Simulation summary

crystal  space group  method  reflectance (450 nm) [%]  reflectance (550 nm) [%]  reflectance (633 nm) [%]  reflectance (650 nm) [%]
La2Sc2Pt2O  No. 139  DFT (r2SCAN)  36  54  51  50
Sr4Au3Ge  Pmm2  DFT (r2SCAN)  36  40  47  48
Sr2PdPt  No. 123  DFT (r2SCAN)  50  55  59  60
Ag3Zn8Ga2  No. 166  DFT (r2SCAN)  76  77  76  76
Sc10Ge4N3  No. 139  DFT (r2SCAN)  39  38  36  34
Sc6Al2N  No. 225  DFT (r2SCAN)  53  46  55  59
Zr6RhGa2  No. 189  DFT (r2SCAN)  57  53  54  54
HfZrNiAs  No. 11  DFT (r2SCAN)  42  41  46  47
Y6As5P  No. 12  DFT (r2SCAN)  35  35  37  37
Sr10As4O3  I4/mmm  r²SCAN+rVV10  26  16  9  8
La3SbSe2  No. 71  r²SCAN+rVV10  25  25  21  19
BaCuZn4  C2/m  DFT (r2SCAN)  63  65  63  63
Ni5As  No. 65  DFT (r2SCAN)  61  66  66  66
VMn3Ru4  No. 47  DFT (r2SCAN)  62  61  60  60
BiSn5Se6  No. 12  r²SCAN+rVV10  66  67  62  61
Pd3BiP  No. 62  DFT (r2SCAN)  53  56  61  62
Ta2Ru6C  Fm-3m  DFT (r2SCAN)  65  57  51  51
Th7Ir3  No. 186  DFT (r2SCAN)  55  68  70  71
BaAg2Zn3  No. 12  DFT (r2SCAN)  61  68  71  71
TiPtP  No. 189  DFT (r2SCAN)  48  51  53  52
TaNi2Te2  No. 62  r²SCAN+rVV10  44  46  49  49
LaRhCuGa2  No. 119  DFT (r2SCAN)  44  50  57  57
IrZnIn4  No. 140  DFT (r2SCAN)  56  51  48  47
Hf2IrZn  P4/mmm  DFT (r2SCAN)  48  54  53  53